DFT results

At the TASK level, ordered Cs2AuAs0.5P0.5 (space group No. 38) shows an average electron effective mass of 0.44 m_e.

According to r²SCAN, YTi2Rh4Al (space group R-3m) has an absorptive part of the interband relative permittivity at 0.5 eV of 37, an absorptive part of the interband relative permittivity at 0.75 eV of 37, an absorptive part of the interband relative permittivity at 1 eV of 35, an absorptive part of the interband relative permittivity at 1.25 eV of 26, an absorptive part of the interband relative permittivity at 1.5 eV of 26 and an absorptive part of the interband relative permittivity at 2 eV of 19.

At the HSE level, FeGeOS (space group No. 29) shows a calculated minimum direct band gap of 2.32 eV.

According to r²SCAN, Sc2Mg2Pd (space group No. 139) has a bulk modulus K of 62 GPa.

At the HSEsol level, PbCu16Be7Ge7SiTe32 (space group No. 1) shows a calculated VBM–CBM gap of 0.8 eV.

According to r²SCAN+rVV10, Cs3BaCd2Cl9 (space group No. 164) has a calculated minimum direct band gap of 3.91 eV.

At the HSE level, oxygen substituting for nitrogen (site 3 of 3) in Ti4Nb2CN5 (space group No. 12) (1-in-15 replacement) shows an energy of substitution of -1.6 eV.

At the r²SCAN with spin–orbit coupling level, electrons in ordered HgTe0.75Se0.25 (space group No. 31) (remark: The undoped crystal's own electrons and holes change the coefficient by 10 μV/K or more up to 10¹⁸ per cm³ at 300 K, up to 10¹⁹ at 600 K and up to 10¹⁹ at 900 K, and the second set's often at heavier doping and lower temperature too. Those values hang on the gap, and on giving electrons and holes the same relaxation time. r2SCAN usually makes a gap too narrow. HSE06 gives these bands no gap) shows a highest power factor normalised by the relaxation time at 300 K of 1.2 ×10¹⁰ W/(m K² s), a highest power factor normalised by the relaxation time at 600 K of 2.9 ×10¹⁰ W/(m K² s) and a highest power factor normalised by the relaxation time at 900 K of 6.1 ×10¹⁰ W/(m K² s).

At the r²SCAN level, La8Ir4Au (space group R-3m) shows a second-order elastic constant C11 of 77.8 GPa, a second-order elastic constant C12 of 34.1 GPa, a second-order elastic constant C13 of 23.1 GPa, a second-order elastic constant C33 of 31.2 GPa, a second-order elastic constant C44 of 12.7 GPa and a second-order elastic constant C14 of -1.7 GPa.

According to HSE, Cs2Bi2Al2O7 (space group No. 164) has a calculated minimum direct band gap of 4.73 eV, a calculated band gap including spin-orbit coupling of 4.65 eV and a calculated SOC-corrected minimum direct gap of 4.67 eV.

At the r²SCAN+rVV10 level, a hexagonal Dy(0001)/cubic SnTe(100) junction, lattice match 2 shows a minimum interfacial distance of 3.05 Å and a dipole potential step across the interface of -1.20 eV.

At the r²SCAN shifted to the HSE06 gap level, CsYSe3O8 (space group No. 2) shows an index of refraction at 589 nm along a principal axis tilted 54° from a of 1.81, a n at 589 nm along the indicatrix axis 24° from the crystallographic c axis of 1.84 and a n(589 nm) at 28° from the b axis of 1.94.